DFT results

r²SCAN+SOC predicts that AgIn2PSe2 (space group I-4m2, no. 119) (remark: The undoped crystal's own electrons and holes change the coefficient by 10 μV/K or more up to 10¹⁹ per cm³ at 600 K and up to 10¹⁹ at 900 K, and the second set's often at heavier doping and lower temperature too. Those values, of which some even have their sign reversed, hang on the gap, and on giving electrons and holes the same relaxation time. r2SCAN usually makes a gap too narrow. HSE06 gives these bands a gap of 0.81 eV) has an intrinsic a-axis conductivity per unit relaxation time (σa/τ) at T = 300 K of 0.0022 ×10¹⁸ per Ω m s, an intrinsic a-axis conductivity per unit relaxation time (σa/τ) at T = 600 K of 0.17 ×10¹⁸ per Ω m s, an intrinsic a-axis conductivity per unit relaxation time (σa/τ) at T = 900 K of 0.88 ×10¹⁸ per Ω m s, an intrinsic electrical conductivity in the c direction divided by the relaxation time at 300 K of 0.0016 ×10¹⁸ per Ω m s, an intrinsic electrical conductivity in the c direction divided by the relaxation time at 600 K of 0.13 ×10¹⁸ per Ω m s and an intrinsic electrical conductivity in the c direction divided by the relaxation time at 900 K of 0.66 ×10¹⁸ per Ω m s.

HSE06+SOC gives CsSb2S4 (space group P-1, no. 2) an undoped electrical conductivity over relaxation time along the best-conducting direction at 900 K of 9.7e-05 ×10¹⁸ per Ω m s, an electrical conductivity divided by relaxation time (undoped, second-best conducting axis, 900 K) of 3.7e-05 ×10¹⁸ per Ω m s and an undoped electrical conductivity over relaxation time along the third principal axis at 900 K of 1.9e-05 ×10¹⁸ per Ω m s.